Calculated properties

Within r²SCAN, Sr5Nb4O15 (#164) is found to have a unit-cell volume (24 atoms) of 319.9 Å³.
Within HSE, Pd2AuSn (#123) (remark: doubtful: it relaxed to a cell whose proportions differ from the given one's by over 8%) is found to have a unit-cell volume of 67.22 Å³ and a number of formula units Z of 1.
Within r²SCAN, Cu2FeH6 (#225) is found to have a unit-cell volume of 228.3 Å³, a number of formula units Z of 4 and a volume per atom of 6.341 Å³.
Within PET-MAD-S 1.6 (machine-learned potential), ZrWO5 (#6) is found to have a unit-cell volume of 94.82 Å³ and a number of atoms in the cell of 7.
Within HSE, Cs3NaNb4O12 (#229) is found to have a unit-cell volume of 534.0 Å³ and a number of atoms in the cell of 40.
Within HSE, CrN2 (chromium dinitride) (#194) is found to have a unit-cell volume (Z = 2) of 45.52 Å³ and a volume per atom of 7.586 Å³.
Rb2CdCl4 (I4/mmm) was studied in PET-MAD-S 1.6 (machine-learned potential), where its unit-cell volume (Z = 2) equals 441.5 Å³ and its volume per atom equals 31.53 Å³.
Within GGA-PBEsol, Zr3NbO8 (#25) is found to have a unit-cell volume of 130.9 Å³ and a number of formula units Z of 1.
SrLaCu2Ge12 (I4/mmm) was studied in r²SCAN, where its unit-cell volume (Z = 2) equals 657.9 Å³.
NiPd2 (#166) was studied in r²SCAN, where its unit-cell volume (hexagonal axes, 9 atoms) equals 124.6 Å³ and its volume per atom equals 13.85 Å³.
Within r²SCAN, BeB2O4 (I4cm) is found to have a unit-cell volume of 350.3 Å³, a number of formula units Z of 4 and a volume per atom of 12.51 Å³.
Within rVV10, Ti2Mo2S5Se3 (#156) is found to have a unit-cell volume of 241.9 Å³ and a number of atoms in the cell of 12.
Within MACE-MPA-0 (machine-learned potential), InGa4As5 (#160) is found to have a unit-cell volume (hexagonal axes) of 745.9 Å³ and a number of formula units Z of 3.
Co2AlSn (#139) was studied in GGA-PBEsol, where its unit-cell volume (Z = 8) equals 419.1 Å³.
Sc2N (#186) was studied in HSE, where its unit-cell volume (Z = 2) equals 95.71 Å³.
CuIn3P2S2 (P-4m2) was studied in GGA-PBEsol, where its unit-cell volume (Z = 1) equals 183.8 Å³.
K2CeHo2S6 (#12) was studied in r²SCAN+rVV10, where its unit-cell volume (Z = 2) equals 609.8 Å³ and its volume per atom equals 27.72 Å³.
Within r²SCAN, Ba8Zn2In3 (P2/m) is found to have a unit-cell volume of 537.7 Å³ and a number of atoms in the cell of 13.
Within r²SCAN, Ta2Ga (#136) is found to have a unit-cell volume of 501.6 Å³ and a number of formula units Z of 10.
Li2TlAsTe4 (#121) was studied in GGA-PBEsol, where its unit-cell volume equals 466.4 Å³ and its number of formula units Z equals 2.
CdVO3 (#62) was studied in r²SCAN, where its unit-cell volume equals 268.4 Å³ and its number of formula units Z equals 4.
In2Ga3P3Sb2 (R3m) was studied in GGA-PBEsol, where its unit-cell volume (hexagonal axes) equals 764.8 Å³ and its number of formula units Z equals 3.
Within r²SCAN, Sc2TiO5 (Pnma) is found to have a unit-cell volume (32 atoms) of 306.9 Å³ and a volume per atom of 9.590 Å³.
MgTi2N3 (#71) was studied in r²SCAN, where its unit-cell volume (Z = 2) equals 114.7 Å³.